{"compound": "VMoSi4C6", "space_group": "P3m1", "method": "PBEsol+DMFT", "electronic specific-heat coefficient γ [mJ/(mol K²)]": 11.58}
{"compound": "Ru₆AgCo", "space_group": "P2/m", "method": "PBEsol+DMFT", "electronic specific-heat coefficient γ [mJ/(mol K²)]": 45.680}